Task: estimate the r2SCAN result for Ba2RuOF6 (Cc).
Answer: field gradient Vzz (Ru) -3.05 ×10²¹ V/m², field gradient's asymmetry (Ru) 0.71, quadrupole coupling size (Ru) 34.0 MHz, highest NQR line (Ru) 9.42 MHz, field gradient Vzz (O) -4.19 ×10²¹ V/m² and field gradient's asymmetry (O) 0.13

Q: What does r2SCAN give for FeRh2Zn (P4/mmm)?
A: The field gradient Vzz (Fe) is 2.01 ×10²¹ V/m², the field gradient's asymmetry (Fe) is 0.00, the field gradient Vzz (Rh) is -2.11 ×10²¹ V/m², the field gradient's asymmetry (Rh) is 0.00, the field gradient Vzz (Zn) is -0.24 ×10²¹ V/m² and the field gradient's asymmetry (Zn) is 0.00.

Task: estimate the r2SCAN result for NpMgPd6 (P4/mmm).
Answer: field gradient Vzz (Mg) -0.07 ×10²¹ V/m², field gradient's asymmetry (Mg) 0.21, quadrupole coupling size (Mg) 0.360 MHz and highest NQR line (Mg) 0.107 MHz

Q: What does r2SCAN give for Ta4NbMo3 (Pmmm)?
A: The field gradient Vzz (Nb) is 0.87 ×10²¹ V/m², the field gradient's asymmetry (Nb) is 0.69, the quadrupole coupling size (Nb) is 6.71 MHz and the highest NQR line (Nb) is 1.07 MHz.

Q: What does r2SCAN give for RbNaMo3O10 (Pnma)?
A: The field gradient Vzz (Rb) is -1.57 ×10²¹ V/m², the field gradient's asymmetry (Rb) is 0.62, the quadrupole coupling size (Rb) is 5.05 MHz, the highest NQR line (Rb) is 2.68 MHz, the field gradient Vzz (Na) is 0.84 ×10²¹ V/m² and the field gradient's asymmetry (Na) is 0.67.

Task: estimate the r2SCAN result for Li2Hg2In (P4/mbm).
Answer: field gradient Vzz (Li) 0.05 ×10²¹ V/m², field gradient's asymmetry (Li) 0.29, quadrupole coupling size (Li) 0.051 MHz, highest NQR line (Li) 0.026 MHz, field gradient Vzz (In) 4.95 ×10²¹ V/m² and field gradient's asymmetry (In) 0.00

Q: What does r2SCAN give for CeCo9Ge4 (I4/mcm)?
A: The field gradient Vzz (Ge) is -5.80 ×10²¹ V/m², the field gradient's asymmetry (Ge) is 0.46, the quadrupole coupling size (Ge) is 27.5 MHz and the highest NQR line (Ge) is 4.50 MHz.

Task: estimate the r²SCAN+rVV10 result for Cs2TlCuBr4 (Cmcm).
Answer: field gradient Vzz (Cu) 3.16 ×10²¹ V/m², field gradient's asymmetry (Cu) 0.80, quadrupole coupling size (Cu) 16.8 MHz and highest NQR line (Cu) 9.26 MHz